Computed values

1. Rb<sub>3</sub>Ba<sub>2</sub>NpS<sub>6</sub> (C2/m, No. 12): r²SCAN+rVV10 electrons per atom (filled shells, Rb 4p) 6.0, band centre from the valence band top (filled shells, Rb 4p) -10.54 eV, electrons per atom (filled shells, Ba 5p) 6.0, band centre from the valence band top (filled shells, Ba 5p) -12.06 eV, electrons per atom (filled shells, Np 6d) 2.6, electrons per atom (filled shells, Np 5f) 3.8